Ag2Ga2TeS3 [C2], F on Te's site, in the growth that favours it most
functional: r2SCAN with HSE06 band edges
E_f(q = +1, E_F = E_VBM): 0.27 eV
E_f(q = -1, E_F = E_VBM): 3.14 eV

BiTlGeS3 [P21/m]
functional: r2SCAN+rVV10
principal EFG component V_zz at the Tl site: -12.2 ×10²¹ V/m²
EFG asymmetry parameter η at the Tl site: 0.84
principal EFG component V_zz at the Bi site: -5.42 ×10²¹ V/m²
EFG asymmetry parameter η at the Bi site: 0.99
absolute value of eQV_zz/h at the bismuth nucleus: 55.3 MHz
highest pure quadrupole resonance frequency of bismuth: 8.44 MHz

trithallium phosphate (Tl3PO4) [P63], (11-20)-oriented surface, Tl termination above Tl, from the bulk band edges
functional: r2SCAN
surface ionisation energy: 5.21 eV

La2CoPd [Amm2]
functional: r2SCAN
MFA critical temperature T_c: 406 K

ScCuRbSe3 [P21/m]
functional: r2SCAN+rVV10
volume: 25.9 A^3/atom

PtRh4Sr2B4 [Fmmm], (111)-oriented surface, a half layer of Rh termination above Sr
functional: r2SCAN
γ_surf: 1.72 J m-2

BaSb [P-62m], at 300 K
functional: r2SCAN+rVV10
lattice thermal conductivity κ_L in the a direction: 2.2 W/mK
lattice thermal conductivity along the b axis: 2.2 W/mK
lattice thermal conductivity along [001]: 2.1 W/mK

CrScI6 [P-31m]
functional: r2SCAN+U+rVV10 shifted to the HSE06 gap
calculated offset of the absorption onset above the band gap: 0.24 eV
direct absorption onset at α = 10 μm⁻¹: 2.58 eV
α at 589 nm (direct transitions only): 0.42 per μm
ideal solar cell efficiency for a 0.5 μm thick absorber with direct absorption only: 18.2 %

La2CoGeO6 [P21/c]
functional: r2SCAN+U
m_e* (DOS): 27 m₀
300 K effective density of conduction-band states N_C: 3.5e+21 per cm³
energy of the next same-spin conduction band above the lowest conduction band: 0.00 eV
effective hole mass: 3.5 m₀
m_dh*: 3.5 m₀
hole effective density of states (Nv) at 300 K: 1.6e+20 per cm³

Zn3Mg6Ba2 [P-62m]
functional: r2SCAN
unscreened Drude plasma energy: 3.84 eV
lowest principal unscreened plasma frequency: 3.17 eV
lowest plasmon energy: 9.48 eV
plasmonic quality factor −ε_1/ε_2 at 633 nm: 1.4
solar absorptance α_s (opaque): 27 %
luminous transmittance T_lum for a 10 nm thin film: 39 %

Ba4Ni3CrP8O28 [P1]
functional: r2SCAN+U
remark: the magnetic order is undecided
net magnetic moment μ: 0.14 μB/atom

BaNbTeO6 [P-31c]
functional: r2SCAN
electron occupation of the 5p subshell per barium atom: 5.9
occupied Ba 5p band center relative to the Fermi level: -13.00 eV
electron occupation of the 4d subshell per niobium atom: 2.6
occupied Nb 4d band center relative to the Fermi level: -5.83 eV
electron occupation of the 5s subshell per tellurium atom: 1.1
occupied Te 5s band center relative to the Fermi level: -9.79 eV

PtPd7Mn4 [P-1]
functional: r2SCAN
calculated energy gap including spin-orbit interaction: 0.00 eV

CuZrHf4 [P4/mmm]
functional: r2SCAN
single-crystal elastic constant C11: 188 GPa
single-crystal elastic constant C12: 57.2 GPa
single-crystal elastic constant C13: 87.4 GPa
single-crystal elastic constant C33: 140 GPa
single-crystal elastic constant C44: 61.7 GPa
single-crystal elastic constant C66: 37.1 GPa

V4AlC3 MAX phase [P63/mmc]
functional: r2SCAN
electron occupation of the 3d subshell per vanadium atom: 3.9
occupied V 3d band center relative to the Fermi level: -3.25 eV
electron occupation of the 3p subshell per aluminum atom: 2.3
occupied Al 3p band center relative to the Fermi level: -3.58 eV
electron occupation of the 2p subshell per carbon atom: 3.3
occupied C 2p band center relative to the Fermi level: -4.72 eV

Zn0.257Cd0.743Te [F-43m], disordered solid solution
functional: r2SCAN+rVV10
formation enthalpy: -0.51 eV per atom